compound; symmetry; functional; result
Ta4Pd3Pt3; Cmmm; vdW-DF2; "cell volume V 354.4 Å³; number of atoms in the cell 20; volume per atom 17.72 Å³"
HfSi3C2Ge2; P3m1; LDA; cell volume V (8 atoms) 118.5 Å³
Sr₂UMgO₆; Fm3̄m; CHGNet 0.3.0 (machine-learned potential); "cell volume V 574.3 Å³; number of atoms in the cell 40"
K₂SrBeI₄Br₂; Cmc2₁; r²SCAN; cell volume V (40 atoms) 1578 Å³
β-TcCl₃; -; r2SCAN+D3(BJ); "cell volume V 343.3 Å³; number of formula units Z 4"
AgBrCl; C2/m; r2SCAN+rVV10; "cell volume V 321.4 Å³; number of atoms in the cell 12; volume per atom 26.78 Å³"
La2Y6Ge3Se5; R-3m; PET-OMat-S (machine-learned potential); cell volume V (hexagonal axes, 48 atoms) 1256 Å³
WIr₂Ga; P4/mmm; MACE-MPA-0 (machine-learned potential); "cell volume V (4 atoms) 58.46 Å³; volume per atom 14.62 Å³"
Cs₅Cd₂Tl₁₀; C2/m; r2SCAN+rVV10; "cell volume V 1293 Å³; number of atoms in the cell 34"
K₂Sr(O₂)₂; Ibam; r²SCAN; "cell volume V 468.7 Å³; number of formula units Z 4"
CsLiCdO₂; C2/m; PBEsol; "cell volume V 340.7 Å³; number of atoms in the cell 20"
Cs₂ScAgF₆; Fm3̄m; HSE06; cell volume V (Z = 4) 746.7 Å³
CsNO₂; P3₁21; PBEsol; cell volume V (Z = 3) 235.0 Å³
LaBr₂I; R3̄m; r2SCAN+D3(BJ); cell volume V (hexagonal axes, Z = 6) 818.0 Å³
VO; P6₃mc; r²SCAN; "cell volume V 40.26 Å³; number of formula units Z 2"
Rh2AlGaGe; Cm; PET-OMat-S (machine-learned potential); "cell volume V 158.5 Å³; number of formula units Z 2"
CaZnAsCl; R-3m; r2SCAN+D3(BJ); cell volume V (hexagonal axes, Z = 6) 550.0 Å³
LiMgRhSn; F4̄3m; r²SCAN; cell volume V (Z = 4) 258.7 Å³
Hf₅ZrC₂P₂; Amm2; r²SCAN; "cell volume V 319.8 Å³; number of atoms in the cell 20"
NbMnB; P-62m; r²SCAN; cell volume V (Z = 3) 99.18 Å³
ZrTiGe₂O₈; C222; PET-MAD-S 1.6 (machine-learned potential); cell volume V (24 atoms) 280.3 Å³
fluorite-type AuGa₂; -; revTPSS; "cell volume V 225.0 Å³; number of formula units Z 4"
Sc₄YAlN₆; C2/m; r²SCAN; cell volume V (24 atoms) 275.9 Å³
LaNi₃B₄O₁₂; R32; SevenNet-0 (machine-learned potential); "cell volume V (hexagonal axes) 632.6 Å³; number of formula units Z 3"